First-principles data

Crystal & Symmetry & System & Method & Remark & Result \\
\hline
hexagonal iridium monoboride & P$\bar{6}$m2 & - & CHGNet 0.3.0 (machine-learned potential) & - & lowest optical phonon frequency at Γ (imaginary shown as negative) 146.4 1/cm \\
MoTaNi glass (atomic ratio Mo:Ta:Ni = 59:29:12) & - & - & r2SCAN meta-GGA & a learned potential made the glass; some cells are partly ordered & ρ 12.0 g/cm3 \\
monoclinic gallium sesquioxide & - & gallium-site lead (Pb$_{\mathrm{Ga}}$), site 4i at 0.34 0 0.19 & r2SCAN with HSE06 band edges & - & zero-phonon transition energy for hole capture by the q = 0 defect 3.31 eV; reorganisation energy λ for hole capture by a centre of charge 0 1.18 eV; ⟨ħω⟩ (h⁺ capture, initial q = 0) 61 meV; S (Huang–Rhys, lower bound) for h⁺ capture at q = 0 19.2; free-to-bound emission peak (radiative hole capture, initial q = 0) 2.13 eV \\
zincblende cobalt mononitride & - & at 3 GPa & HSE06 hybrid DFT & - & cell volume per atom 9 Å^3/atom \\
RbGdMnSe3 & Cmcm & - & r2SCAN+rVV10 & - & largest spin magnetic moment in an atom-centered sphere 6.99 μ_B; E(best non-AM order) − E(best AM order) -14 meV per magnetic atom \\
monoclinic InPd$_{2}$Ca$_{8}$ & C2/m & - & r2SCAN meta-GGA & - & average atomic basin volume of calcium from Bader analysis 19.5 Å³; average atomic basin volume of palladium from Bader analysis 59.8 Å³; average atomic basin volume of indium from Bader analysis 71.6 Å³ \\
rhombohedral Ga$_{5}$N$_{2}$PSb$_{2}$ & R3m & - & r2SCAN meta-GGA & - & mass density 5.510 g/cm3; average nearest-neighbor distance ⟨d$_{NN}$⟩ 2.199 Å; a-axis length 3.777 Å; length of lattice vector c 47.64 Å; Sb-site bond length averaged over the 4 nearest neighbours 2.567 Å \\
La3YSb4 & Cmmm & neutral He interstitial, 32-atom cell & r2SCAN meta-GGA & - & DOS near E$_{F}$ (about ±0.4 eV) 0.106 states/eV per atom \\
rhombohedral Y$_{8}$CAs$_{4}$S$_{3}$ & R$\bar{3}$m & - & r2SCAN meta-GGA & - & cell volume per atom 22 Å^3/atom \\
rhombohedral BiInRb$_{2}$I$_{6}$ & R$\bar{3}$ & -2.4% biaxial strain in the (11-20) plane & r2SCAN meta-GGA & - & strain energy 2.750 meV/atom; direction-averaged in-plane stress σ$_{ip}$ (positive for tension) -0.395 GPa \\
hexagonal ScTlSe$_{2}$ & P6$_{3}$/mmc & temperature: 300 & r2SCAN meta-GGA & - & lattice thermal conductivity κ$_{L}$ in the c direction at 300 K from the phonon BTE with the r2SCAN functional 1.04 W m-1 K-1 \\
tetragonal Mg$_{5}$SSe$_{4}$ & I4/mmm & -0.75% biaxial strain in the (001) plane & BLYP & - & strain energy 1.205 meV/atom; direction-averaged in-plane stress σ$_{ip}$ (positive for tension) -0.960 GPa \\
rhombohedral Pd$_{3}$NiAs$_{8}$ & R$\bar{3}$ & - & r2SCAN meta-GGA & - & average atomic basin volume of nickel from Bader analysis 12.0 Å³; average atomic basin volume of palladium from Bader analysis 16.8 Å³; average atomic basin volume of arsenic from Bader analysis 18.7 Å³ \\
amorphous Al–Hf–Nb–O (13.3 at.% Al, 12.6 at.% Hf, 8.2 at.% Nb and 65.8 at.% O) & - & - & r2SCAN+rVV10 & a learned potential made the glass & minimum thermal conductivity at 300 K (Cahill-Pohl model) 1.1 W m-1 K-1; high-temperature amorphous limit of thermal conductivity (Cahill–Pohl) 1.2 W m-1 K-1; P-wave velocity V$_{P}$ 5.61 km/s; shear wave velocity 3.03 km/s \\
Rb2NaNbTe4 & I-42m & - & r2SCAN+rVV10 & - & EFG tensor eigenvalue V$_{zz}$ for Rb -4.46 ×10²¹ V/m²; η$_{Q}$(Rb) 0.99; magnitude of e²qQ/h at the Rb site 14.4 MHz; highest zero-field quadrupole resonance frequency of the Rb nuclei 8.30 MHz; EFG tensor eigenvalue V$_{zz}$ for Na -0.79 ×10²¹ V/m²; η$_{Q}$(Na) 0.00 \\
orthorhombic Zr$_{3}$CP & Cmcm & - & r2SCAN meta-GGA & - & modulus of rigidity 104 GPa; Young modulus 259 GPa; transverse contraction ratio 0.24; mass density 6.31 g/cm3; bulk modulus −V(∂P/∂V) 164 GPa; universal anisotropy index A^U 0.30 \\
monoclinic Sn$_{2}$Cs$_{2}$SeS$_{2}$ & C2/m & - & r2SCAN+rVV10 shifted to the HSE06 gap & - & n (λ = 589 nm, E at 27° to c) 2.56; index of refraction at 589 nm along a principal axis tilted 59° from a 3.47; n$_{b}$(589 nm) 3.38 \\
bixbyite diindium trioxide & - & pair made of a fluorine interstitial defect and indium-site molybdenum (F$_{\mathrm{i}}$–Mo$_{\mathrm{In}}$) & HSE06 hybrid DFT & Mo_In–F_i(+2) is lower with its parts further apart; shallow levels aren't counted & highest stable charge state q$_{max}$ 2 e \\
monoclinic molybdenum trichloride oxide & P2$_{1}$/c & - & r2SCAN+U+rVV10 & - & average Mo Bader charge 2.24 e; average O Bader charge -0.68 e; average Cl Bader charge -0.52 e \\
CaMg2Ga2N4 & Cm & holes & HSE06 + SOC & - & Seebeck coefficient (1e+18 cm⁻³ doping, 600 K) 798 μV K⁻¹; Seebeck coefficient (1e+19 cm⁻³ doping, 600 K) 600 μV K⁻¹; Seebeck coefficient (1e+20 cm⁻³ doping, 600 K) 402 μV K⁻¹; Seebeck coefficient (1e+21 cm⁻³ doping, 600 K) 207 μV K⁻¹ \\
orthorhombic CuLaBaSe$_{2}$S & Cmcm & - & r2SCAN+rVV10 & - & ΔE$_{hull}$ 2 meV/atom; E$_{coh}$ 5.10 eV/atom; mass density 5.59 g/cm3 \\
trigonal IrInScO$_{6}$ & P$\bar{3}$1c & - & r2SCAN meta-GGA & - & site-averaged Ir spin moment (incl. induced contributions) 2.75 μ_B \\
trigonal ZrFe$_{2}$Sr$_{3}$O$_{9}$ & P$\bar{3}$m1 & - & r2SCAN meta-GGA & - & site-averaged Fe spin moment (incl. induced contributions) 3.98 μ_B \\
trigonal Ga$_{2}$AgAu$_{2}$Lu & P$\bar{3}$m1 & - & DFT (PBEsol) & - & calculated energy band gap 0.0 eV \\
tetragonal PbZnCuAgTe$_{4}$ & I$\bar{4}$ & - & r2SCAN meta-GGA & - & calculated energy band gap 0.0 eV \\
rhombohedral ZnNa$_{2}$K$_{2}$As$_{2}$ & R$\bar{3}$m & - & r2SCAN+rVV10 shifted to the HSE06 gap & - & RI (long-wavelength limit) 2.34; high-frequency dielectric constant ε$_{∞}$ 5.47; refractive index at 589 nm 2.79; optical birefringence (λ → ∞) 0.483; birefringence value (Δn) at λ = 589 nm 0.669; direct absorption edge (α = 1 μm⁻¹) 1.95 eV \\
Mg2Ni3Si & R-3m & - & TM & - & cell volume per atom 13 Å^3/atom \\
monoclinic VMg$_{3}$O$_{4}$ & P2/c & - & r2SCAN+U & - & rms vibrational amplitude of O in the a direction at 298 K 0.063 Å; RMS atomic displacement (O, b axis, 298 K) 0.064 Å; root-mean-square displacement of oxygen along the c axis at 298 K 0.064 Å \\
orthorhombic Ir$_{2}$RhMg & Imma & - & r2SCAN meta-GGA & - & CIE 1976 lightness 89; CIELAB a* (+ red, − green) -1; color parameter b* 5; C*$_{ab}$ 5 \\
monoclinic Er$_{3}$Ca$_{2}$Te$_{6}$ & C2/m & - & phonons alone in PBEsol, at 300 K & - & electron mean free path at 300 K 11.8 nm \\
GdB3O6 & C2/c & - & r2SCAN shifted to the HSE06 gap & - & RI (long-wavelength limit) 1.69; high-frequency dielectric constant ε$_{∞}$ 2.85; refractive index at 589 nm 1.70; optical birefringence (λ → ∞) 0.062; birefringence value (Δn) at λ = 589 nm 0.064; V-number 94 \\
monoclinic YScO$_{4}$ & Cm & - & evGW0 from r2SCAN & - & minimum direct band gap (evGW0) 6.75 eV \\